We ran r2SCAN meta-GGA on UPtCu4 [F-43m] and found that its volume of the conventional unit cell is 338.4 Å³ and its number of atoms in the cell is 24.
We ran GAM on W₇Ta [Cmmm] and found that its volume of the conventional unit cell (16 atoms) is 258.3 Å³ and its volume per atom is 16.14 Å³.
When Al2W3O12 [Pbcn] is calculated with DFT (PBEsol), the volume of the conventional unit cell is 1058 Å³ and the number of atoms in the cell is 68.
When Y₃Te₂S [C2/m] is calculated with r2SCAN+rVV10, the volume of the conventional unit cell is 628.3 Å³ and the number of atoms in the cell is 24.
We ran r2SCAN meta-GGA on Sn₄Ni₈CaSr [I422] and found that its volume of the conventional unit cell (28 atoms) is 464.8 Å³.
When Al₅Pd [I4/mcm] is calculated with r2SCAN meta-GGA, the volume of the conventional unit cell (24 atoms) is 403.0 Å³ and the volume per atom is 16.79 Å³.
When ZnFe₂W [P4/mmm] is calculated with HSE12 (remark: doubtful), the volume of the conventional unit cell (4 atoms) is 56.79 Å³ and the volume per atom is 14.20 Å³.
We ran r2SCAN meta-GGA on FrEuF3 [Pm-3m] and found that its volume of the conventional unit cell is 110.7 Å³, its number of atoms in the cell is 5 and its volume per atom is 22.14 Å³.
We ran r2SCAN meta-GGA on GaAl₅AuLa [P4mm] and found that its volume of the conventional unit cell (Z = 1) is 157.2 Å³.
We ran DFT (PBE) on GaInCu₂O₄ [P2/m] and found that its volume of the conventional unit cell (8 atoms) is 103.8 Å³.
We ran r2SCAN meta-GGA on YbFeNiGe2 [I-4m2] and found that its volume of the conventional unit cell (10 atoms) is 163.2 Å³.
When WCu₃O₅ [Pmma] is calculated with r2SCAN+U, the volume of the conventional unit cell (Z = 2) is 239.8 Å³.
When ScInNAs [P3m1] is calculated with PET-OMAD-S (machine-learned potential), the volume of the conventional unit cell (Z = 1) is 80.21 Å³.
We ran r2SCAN meta-GGA on MoZrSi₄ [Cmme] and found that its volume of the conventional unit cell (Z = 4) is 359.5 Å³.
When Ni₂CaSi₃ [P4mm] is calculated with r2SCAN meta-GGA, the volume of the conventional unit cell is 270.5 Å³, the number of formula units Z is 3 and the volume per atom is 15.03 Å³.
We ran DFT (PBEsol) on CoRu2 [Cmcm] and found that its volume of the conventional unit cell (Z = 4) is 147.6 Å³ and its volume per atom is 12.30 Å³.
When TiNb6N7 [R-3m] is calculated with PET-OMat-S (machine-learned potential), the volume of the conventional unit cell (hexagonal axes, Z = 3) is 455.3 Å³.
We ran BLYP on Ag₅CsTe₃ [P4₂/mnm] (remark: it relaxed far from the starting structure) and found that its volume of the conventional unit cell (Z = 4) is 1190 Å³.
When TlSe-type In₀.₅Ga₀.₅Se [I4/mcm] is calculated with HSE06 hybrid DFT, the volume of the conventional unit cell (16 atoms) is 420.6 Å³.
When HgWO4 [C2/c] is calculated with r2SCAN+D4, the volume of the conventional unit cell (Z = 4) is 324.2 Å³.
We ran r2SCAN meta-GGA on La3YI2O12Cl2 [P21212] and found that its volume of the conventional unit cell is 628.0 Å³ and its number of atoms in the cell is 40.
We ran DFT (PBE) on SnGeSi₄ [P3m1] and found that its volume of the conventional unit cell (6 atoms) is 140.7 Å³.
When YHfAl [P4/nmm] is calculated with MACE-MPA-0 (machine-learned potential), the volume of the conventional unit cell (6 atoms) is 146.1 Å³ and the volume per atom is 24.34 Å³.
We ran r2SCAN meta-GGA on LiK₃Si₄ [Pnma] and found that its volume of the conventional unit cell is 911.0 Å³, its number of formula units Z is 4 and its volume per atom is 28.47 Å³.
When Mg4O3(CN2) [R-3m] is calculated with r2SCAN meta-GGA, the volume of the conventional unit cell (hexagonal axes) is 291.3 Å³ and the number of atoms in the cell is 30.
We ran HSE12 on RuMnTa₂ [Fm3̄m] and found that its volume of the conventional unit cell is 238.3 Å³ and its number of formula units Z is 4.
We ran vdW-DF2 on MgPbSSe [C2/m] and found that its volume of the conventional unit cell is 408.3 Å³ and its number of formula units Z is 4.
When PtCu3 [C2/m] is calculated with r2SCAN meta-GGA, the volume of the conventional unit cell is 100.6 Å³ and the number of formula units Z is 2.
When TiLi₂S₃ [C2/m] is calculated with r2SCAN+rVV10, the volume of the conventional unit cell (24 atoms) is 388.3 Å³.
When Hf₃Ba₃AsP₅ [Cm] is calculated with r2SCAN meta-GGA, the volume of the conventional unit cell is 597.7 Å³ and the number of formula units Z is 2.
We ran vdW-DF3-opt2 on molybdenum dioxydibromide [Cc] and found that its volume of the conventional unit cell (20 atoms) is 445.6 Å³.
When InTa₂ [I4/mmm] is calculated with AM05, the volume of the conventional unit cell (Z = 2) is 112.1 Å³.